Computed values

When YAuAgAl (F-43m) is calculated with optB86b-vdW, the unit-cell volume is 311.0 Å³ and the number of atoms in the cell is 16.

When BaVF6 (R-3m) is calculated with GAM, the unit-cell volume (hexagonal axes) is 353.7 Å³ and the number of formula units Z is 3.

When ZrSi5C6 (P31m) is calculated with PBEsol, the unit-cell volume is 135.2 Å³ and the number of atoms in the cell is 12.

We ran CHGNet 0.3.0 (machine-learned potential) on Fe2OF3 (Amm2) and found that its unit-cell volume is 589.9 Å³ and its number of atoms in the cell is 48.

When PdNi (P-6m2) is calculated with EAM (force field), the unit-cell volume (Z = 1) is 26.54 Å³ and the volume per atom is 13.27 Å³.

We ran r²SCAN on Fe2OsIr (Fm-3m) and found that its unit-cell volume is 211.4 Å³ and its number of atoms in the cell is 16.

We ran Stillinger-Weber (force field) on Cd3ZnSeTe3 (R3m) and found that its unit-cell volume (hexagonal axes) is 742.3 Å³ and its number of formula units Z is 3.

When Zn4Si (Im-3m) is calculated with r²SCAN, the unit-cell volume (10 atoms) is 176.3 Å³.

When NaNb3O6F3 (C2) is calculated with r²SCAN, the unit-cell volume is 728.0 Å³, the number of atoms in the cell is 52 and the volume per atom is 14.00 Å³.

When LiAg3Se2 (C2/m) is calculated with PBEsol, the unit-cell volume (Z = 4) is 478.2 Å³.

When AlB2-type NbB2 (P6/mmm) is calculated with rev-vdW-DF2, the unit-cell volume is 27.91 Å³ and the number of atoms in the cell is 3.

When In4PSb3 (Pmm2) is calculated with PET-OMat-S (machine-learned potential), the unit-cell volume is 270.0 Å³ and the number of formula units Z is 1.